DFT results

Crystal, Symmetry, Functional, Remark, Formation energy referenced to the P4/nmm phases of BaMgCu and BaMgAg [meV atom⁻¹]
orthorhombic Ba2Mg2CuAg, "Imma, no. 74", r2SCAN+SOC, doubtful: it includes the strain energy of another functional's geometry, 4.652